Calculated properties

## Cs₂MgBr₄ (space group Pnma)
r2SCAN meta-GGA results
unit cell volume (28 atoms): 1130 Å³

## PtSeTe (space group P-3m1)
optB88-vdW results
unit-cell volume (Z = 2): 144.6 Å³
volume per atom: 24.10 Å³